First-principles data

Formula & Space group & System & Method & Remark & Result & measured \\
\hline
magnesium nickel germanide MgNi$_{6}$Ge$_{6}$ & P6/mmm & - & DFT (r2SCAN) & - & CIELAB lightness 78; a* value -1; CIELAB b* (+ yellow, − blue) 12; chroma in the CIE L*a*b* colour space 12 & - \\
intermetallic MgIrBi & F$\bar{4}$3m & - & DFT (r2SCAN) & - & avg. Bader charge (Mg) 1.59 e; avg. Bader charge (Ir) -1.80 e; avg. Bader charge (Bi) 0.21 e & - \\
barium indium oxide Ba$_{3}$In$_{2}$O$_{6}$ & I4/mmm & [110] axis strained uniaxially by -1% & MACE-MPA-0 (machine-learned potential) & - & elastic strain energy 0.811 meV/atom; uniaxial tensile stress (negative in compression) -1.446 GPa & - \\
nickel rhodium germanide Ni$_{3}$RhGe$_{2}$ & Pmc2$_{1}$ & - & DFT (r2SCAN) & - & average interband contribution to Im(ε) in the 800–2500 nm range 39 & - \\
hafnium nitride Hf$_{3}$N$_{2}$ & R$\bar{3}$c & - & DFT (r2SCAN) & - & unscreened Drude plasma energy 3.07 eV; lowest principal unscreened plasma frequency 2.73 eV; energy of the lowest plasmon mode 14.77 eV; α$_{s}$ (opaque sample) 50 %; light transmittance τ$_{v}$ of a 10 nm layer 38 %; width of the hyperbolic region 0.00 eV & - \\
Cu & - & - & DFT (r2SCAN) & - & K$_{0}$ 164 GPa & bulk modulus 140 GPa (cold-drawn) \\
intermetallic V$_{3}$MoMn$_{2}$ & P4/mmm & - & DFT (r2SCAN) & - & V 3d contribution to N(E$_{F}$) in states per eV per V atom 0.30; Mo 4d contribution to N(E$_{F}$) in states per eV per Mo atom 0.22; Mn 3d contribution to N(E$_{F}$) in states per eV per Mn atom 0.25 & - \\
intermetallic NbAuAl & P6$_{3}$/mmc & - & DFT (r2SCAN) & - & electronic DOS in a window of about ±0.2 eV centered on the Fermi energy 0.612 states/eV per atom & - \\
In2 O3 S3 Si2 & P1 & - & DD-r2SCANH & - & calculated minimum direct band gap 3.344 eV & - \\
intermetallic MoCu$_{5}$ & P4/mmm & - & DFT (r2SCAN) & - & CIELAB lightness 83; a* value 4; CIELAB b* (+ yellow, − blue) 6; chroma in the CIE L*a*b* colour space 7 & - \\
TiNiSi-type LaPtSn & Pnma & - & DFT (r2SCAN) & - & CIELAB lightness 72; a* value -5; CIELAB b* (+ yellow, − blue) -1; chroma in the CIE L*a*b* colour space 5 & - \\
Mg3In2Ga & Cmmm & (010) surface, 13.6 Å film & hybrid DFT (HSE06) & doubtful: it includes the strain energy of another functional's geometry & surface energy γ 0.6 J/m2 & - \\
Ag2 Fe1 K1 O8 V2 & P$\bar{3}$ & - & hybrid DFT (HSE06) & - & ε$_{inf}$ 4.40; optical refractive index 2.10; optical birefringence 0.027; R (below E$_{g}$) 0.125; α$_{e}$ 24.0 Å³ per formula unit & - \\
zirconium titanium niobium nitride ZrTi$_{4}$NbN$_{6}$ & P3m1 & - & PET-OMAD-S (machine-learned potential) & - & ΔE$_{f}$ -1.8 eV atom⁻¹ & - \\
Ca2 N1 Sb1 Sr1 & P4/mmm & 600 K & DFT (r2SCAN) & - & phonon frequency below which 50% of the heat is carried 74 cm-1; phonon frequency below which 90% of the heat is carried 292 cm-1 & - \\
CsTlTcCl6 & P-31c & - & r2SCAN+rVV10 & - & unsigned on-site spin magnetic moment (Tc, w/ SOC) 2.04 Bohr magnetons & - \\
nickel palladium titanium oxide Ni$_{2}$PdTiO$_{6}$ & R3 & - & r2SCAN+U & - & VB effective density of states at 300 K 7.5e+20 cm⁻³; separation of the two highest valence bands in the VBM spin channel 0.17 eV; splitting between the highest spin-up and highest spin-down valence states 0.15 eV & - \\
H4B2O4 & P21/c & - & hybrid DFT (HSE06) & - & calculated smallest direct gap 6.32 eV; calculated SOC-corrected band gap 6.31 eV & - \\
Sc6GaTe3S2 & C2/m & - & DFT (r2SCAN) & - & distance between the nearest scandium and sulfur atoms 2.65 Å; distance between the nearest scandium and gallium atoms 2.66 Å; distance between the nearest scandium and tellurium atoms 2.97 Å & - \\
AuCuAl2Se4 & I-4 & +3.38% shear strain between [100] and [001] & DFT (r2SCAN) & - & lowest ω$_{opt}$(Γ) (< 0 if imaginary) 13.08 cm-1 & - \\
Cr2O5 & Cmcm & - & r2SCAN+U+rVV10 & - & in-plane electron mass 8.1 m_e; electron density-of-states effective mass 16 m_e; effective density of states in the conduction band at 300 K 1.7e+21 cm⁻³; separation between the lowest conduction band and the next one of the same spin 0.03 eV; effective mass of a hole (m*$_{h}$) 10 m_e; effective hole mass in the layer plane 7.2 m_e & - \\
BaAg2Al & P63/mmc & - & DFT (r2SCAN) & - & zz component of the Ba electric-field-gradient tensor in its principal axis system -12.4 ×10²¹ V/m²; asymmetry parameter η of the Ba EFG tensor 0.00; absolute value of eQV_zz/h at the barium nucleus 71.0 MHz; Ba NQR frequency ν$_{NQR}$ (highest line) 35.5 MHz; zz component of the Ag electric-field-gradient tensor in its principal axis system 12.7 ×10²¹ V/m²; asymmetry parameter η of the Ag EFG tensor 0.00 & - \\
H1 I1 Sr1 & P4/nmm & holes & HSE06 with spin–orbit coupling & - & Seebeck coefficient S at T = 300 K and doping concentration 1e+18 cm⁻³ 454 μV/K; Seebeck coefficient S at T = 300 K and doping concentration 1e+19 cm⁻³ 260 μV/K; Seebeck coefficient S at T = 300 K and doping concentration 1e+20 cm⁻³ 99 μV/K; Seebeck coefficient S at T = 300 K and doping concentration 1e+21 cm⁻³ 31 μV/K & - \\
bismuth indium tin selenide Bi$_{3}$InSn$_{2}$Se$_{8}$ & C2/m & - & r2SCAN+rVV10 and r2SCAN & - & hole Fröhlich coupling constant 0.916; hole polaron binding energy 18 meV; polaron effective mass m$_{p}$* (holes) 0.62 m_e; mean longitudinal optical phonon energy 19 meV & - \\